When Al2Si2O7 [No. 15] is calculated with derived from diffusion Monte Carlo on cohesion (with LDA's fixed nodes) and from the RPA on formation and cohesion (on r2SCAN's orbitals), the shortfall of the RPA's cohesive energy is 0.32 eV per atom.
When Li substituting for Mg (Li_Mg) in ordered Mg0.8Zn0.2Se [No. 160] (site 3a at 0 0 0.2) is calculated with r2SCAN+rVV10 with HSE06 band edges (remark: further charges may be stable), the emission width at 300 K (electron capture at charge 0) is 0.45 eV.
We ran PBE0 on CsCl-type YCu and found that its volume is 21.2 Å³/atom.
When Cs3NbPo4 [No. 217] is calculated with r2SCAN+rVV10, the field gradient's asymmetry (Po) is 0.00.
We ran r2SCAN on Mn3Pt12Ag [No. 123] and found that its magnetic moment is 0.00 μB/atom.
We ran r2SCAN+U and HSE06 on RbCr(C2O4)2·2H2O [No. 12] and found that its strongest infrared line is 3203 cm-1, its strongest infrared line's intensity is 7354 km/mol, its total infrared intensity is 17507 km/mol and its highest polar longitudinal frequency is 3304 cm-1.
When P4/nmm LaOF(100) on P63/mmc YSF(10-10), fit 3 is calculated with r2SCAN+rVV10, the work of separation is 0.637 J/m², the shortest distance across is 2.19 Å and the interface dipole is -1.12 eV.
We ran r2SCAN on Sc2RuZn2 [No. 139] and found that its resistivity times mean free path along worst axis is 26.1 ×10⁻¹⁶ Ω m².
When LiSrN [No. 62] is calculated with r2SCAN+SOC, the r2SCAN gap with the coupling is 1.15 eV.
We ran r2SCAN on YHfCo2Zn [No. 44] and found that its log moment slope with log volume is 2.86 and its hydrostatic bulk modulus is 116 GPa.
We ran r2SCAN+rVV10 on La2AsBr2 [No. 164] and found that its states at the Fermi level is 0.34 per eV per atom.
We ran MACE-MPA-0 (machine-learned potential) on the (10-10) surface of Sc2HfB6 [P6/mmm] (9.4 Å film) and found that its surface energy is 2.69 J/m2.
When cubic perovskite BaOsO3 (at 8 GPa) is calculated with HSE06, the volume is 12.3 Å³/atom.
We ran r2SCAN+SOC on NaLiCoO3 [No. 15] and found that its orbital moments (spins along b, Co) is 0.044 μB.
When TaSbF10 [No. 2] is calculated with r2SCAN+rVV10, the mean Bader charge (Ta) is 3.26 e, the mean Bader charge (Sb) is 3.41 e and the mean Bader charge (F) is -0.67 e.
We ran r2SCAN+rVV10 with HSE06 band edges on a fcc Pd (111)/spinel ZnAl2S4 (110) stack, fit 2 (remark: this method failed a lab check: a barrier's change between two metals on one substrate) and found that its electron barrier is 1.43 eV and its hole barrier is 1.99 eV.
When K2PbCl4F2 [No. 12] is calculated with r2SCAN+rVV10, the electron mass (along b) is 0.52 m_e, the electron mass (at 4° from c) is 0.70 m_e and the electron mass (at 4° from the normal to the bc plane) is 1.3 m_e.
We ran r2SCAN+U+rVV10 on ordered TiI0.5Br0.5Cl [No. 31] and found that its largest spin moment within a sphere is 1.57 μB and its best other order less best altermagnet is -41 meV per magnetic atom.
When BaPtGa2 [No. 63] is calculated with r2SCAN, the states at Fermi level with spin-orbit coupling is 0.49 per eV per atom.
We ran r2SCAN+SOC on RbGeSbO5 [No. 33] and found that its r2SCAN gap with the coupling is 3.20 eV.
When Cu4TiTe4 [No. 121] is calculated with r2SCAN, the density is 6.309 g/cm³, the mean distance to the nearest neighbour is 2.569 Å, the lattice constant a is 5.955 Å, the lattice constant c is 12.06 Å and the mean distance from the Te site to its 5 nearest neighbours is 2.603 Å.
We ran r2SCAN+rVV10 with HSE06 band edges on a Tb self-interstitial (Tb_i) in KTbS2 [No. 166] (in the growth that favours it most) and found that its formation energy with Fermi level at valence band top (charge 0) is 4.09 eV and its formation energy with Fermi level at valence band top (charge -1) is 7.64 eV.
We ran r2SCAN on BeTl2GeTe4 [No. 42] and found that its volume is 30.3 Å³/atom.
We ran r2SCAN on Ba4ZrOs3O12 [R-3m] and found that its mean Bader basin volume (Ba) is 22.4 Å³, its mean Bader basin volume (Zr) is 9.9 Å³, its mean Bader basin volume (Os) is 11.4 Å³ and its mean Bader basin volume (O) is 12.6 Å³.
We ran r2SCAN on MgScGaS4 [No. 62] and found that its formation energy is -1.57 eV/atom.
When H in an interstitial position (H_i) in orthorhombic barium metasilicate is calculated with DD-RSH-CAM, the transition level above valence band (+1/-1) is 6.06 eV and the transition level below conduction band (+1/-1) is 2.55 eV.
When Hf2CoSn2 [C2/m] is calculated with r2SCAN, the electrons per atom (filled shells, Sn 5p) is 3.0 and the band centre from the Fermi level (filled shells, Sn 5p) is -3.39 eV.
When CeAmPo6 [No. 38] is calculated with r2SCAN+rVV10 (remark: One compound that might be among its lowest competing phases, Ce10Po19 (structure by analogy, space group P4_2/n, with 58 atoms in its primitive cell), went uncalculated, so the energy above the hull may be too low), the energy above hull is 13 meV/atom.
We ran r2SCAN+rVV10 shifted to the HSE06 gap on barium hexaselenodiphosphate(IV) (Ba2P2Se6) [No. 14] and found that its refractive index at 589 nm (along b) is 2.51, its refractive index at 589 nm (at 50° from a) is 2.59 and its refractive index at 589 nm (at 16° from c) is 2.66.
When ZrMgSi [P-6m2] is calculated with OFR2, the calculated band gap is 0.00 eV.
We ran r2SCAN on Ca2Pt7GaSi3 [I-4m2] and found that its permittivity at 633 nm (ε1) is -1.6 and its permittivity at 633 nm (ε2) is 27.
When InRuF6 [No. 148] is calculated with r2SCAN, the electrons per atom (filled shells, F 2p) is 5.5 and the band centre from the valence band top (filled shells, F 2p) is -5.39 eV.